DFT results

Task: estimate the r2SCAN+rVV10 result for Ta2NbMoS8 (Pmm2, #25).
Answer: volume of the unit cell 231.9 Å³ and number of formula units Z 1

Task: estimate the LDA result for MgZnO2 (Cmmm, #65).
Answer: volume of the unit cell 192.8 Å³ and number of formula units Z 4

Q: What does PET-MAD-S 1.6 (machine-learned potential) give for Mg6CuZn (I4/mmm, #139)?
A: The volume of the unit cell is 309.7 Å³ and the number of atoms in the cell is 16.

Task: estimate the HSE06 result for Zn2Cd3Hg3Se2Te6 (P1).
Answer: volume of the unit cell 514.8 Å³ and number of atoms in the cell 16

Q: What does MACE-MPA-0 (machine-learned potential) give for HfSn3S8 (R-3m, #166)?
A: The volume of the unit cell (hexagonal axes) is 862.3 Å³ and the number of atoms in the cell is 36.

Q: What does r2SCAN+SOC give for Ca3Ag2Zn2P4 (P-3m1, #164)?
A: The volume of the unit cell is 222.6 Å³ and the number of formula units Z is 1.

Task: estimate the r2SCAN result for KSe (P6_3/mmc, #194).
Answer: volume of the unit cell (8 atoms) 272.8 Å³

Task: estimate the r2SCAN+D3 result for monoclinic GeP.
Answer: volume of the unit cell (Z = 12) 509.0 Å³

Q: What does PBEsol+D3(BJ) give for SnSe2 (P-4m2, #115)?
A: The volume of the unit cell is 82.22 Å³, the number of formula units Z is 1 and the volume per atom is 27.41 Å³.

Task: estimate the SevenNet-l3i5 (machine-learned potential) result for Y2ScInN4 (Cmmm, #65).
Answer: volume of the unit cell 219.3 Å³ and number of formula units Z 2

Q: What does PBE give for Cd3Zn2S2Se3 (Cm, #8)?
A: The volume of the unit cell is 512.2 Å³, the number of atoms in the cell is 20 and the volume per atom is 25.61 Å³.

Task: estimate the r2SCAN result for GdOF (P4/nmm, #129).
Answer: volume of the unit cell 73.49 Å³ and number of atoms in the cell 6

Task: estimate the GFN1-xTB (tight binding) result for zinc-blende GeC (F-43m, #216).
Answer: volume of the unit cell 99.36 Å³, number of formula units Z 4 and volume per atom 12.42 Å³

Q: What does PBEsol give for SiO2 (Pna2_1, #33)?
A: The volume of the unit cell is 179.4 Å³ and the number of atoms in the cell is 12.

Task: estimate the r2SCAN result for Mg2HfTi2N5 (Immm, #71).
Answer: volume of the unit cell 205.8 Å³ and number of formula units Z 2

Task: estimate the r2SCAN+rVV10 result for CdAs2 (I4_122, #98).
Answer: volume of the unit cell (Z = 4) 298.4 Å³

Q: What does r2SCAN+U give for Rb3Fe2O6 (Pm, #6)?
A: The volume of the unit cell is 200.9 Å³ and the number of formula units Z is 1.

Task: estimate the r2SCAN result for BaPd3Sn2 (P6mm).
Answer: volume of the unit cell (6 atoms) 135.5 Å³

Task: estimate the PBEsol result for K4Ta3NbO12 (Im-3m, #229).
Answer: volume of the unit cell 503.6 Å³ and number of atoms in the cell 40

Q: What does r2SCAN give for Ta2TiNb3 (R-3m, #166)?
A: The volume of the unit cell (hexagonal axes, 18 atoms) is 325.9 Å³.

Task: estimate the PBEsol result for Zr2CSe MAX phase (P6_3/mmc, #194).
Answer: volume of the unit cell (8 atoms) 127.8 Å³

Q: What does PBEsol give for La2Ni3Ga (P6_3/mmc, #194)?
A: The volume of the unit cell (Z = 2) is 234.1 Å³ and the volume per atom is 19.51 Å³.

Task: estimate the r2SCAN result for CsAuS (Cmcm, #63).
Answer: volume of the unit cell 407.7 Å³, number of formula units Z 4 and volume per atom 33.97 Å³

Task: estimate the PET-OMat-S (machine-learned potential) result for ScTaO4 (P-4m2, #115).
Answer: volume of the unit cell (Z = 1) 64.92 Å³ and volume per atom 10.82 Å³